* triclinic IrNb4Se10 (P-1): r²SCAN+rVV10 unit cell volume (Z = 1) 338.6 Å³
* TlAlF4 (I4/mcm): PET-MAD-S 1.6 (machine-learned potential) volume of the conventional unit cell 328.4 Å³, number of atoms in the cell 24